Within DFT-r2SCAN, tetragonal SnNb₂Ta in P4₂/mmc is found to have an energy above the convex hull of 0.0 meV per atom, a cohesive energy of the solid of 6.20 eV per atom, an electronic DOS g(EF) of 1.07 per eV per atom, an unrenormalized Sommerfeld coefficient γ0 of 10.12 mJ/(mol K²), a density of 10.83 g/cm³ and a SOC-corrected formation energy of -0.186 eV per atom.
monoclinic Sn₅Co₄ in P2₁/m was studied in DFT-r2SCAN, where its energy above the convex hull equals 235 meV per atom, its cohesive energy of the solid equals 3.68 eV per atom, its electronic DOS g(EF) equals 0.31 per eV per atom, its unrenormalized Sommerfeld coefficient γ0 equals 6.66 mJ/(mol K²), its density equals 8.58 g/cm³ and its SOC-corrected formation energy equals 0.237 eV per atom.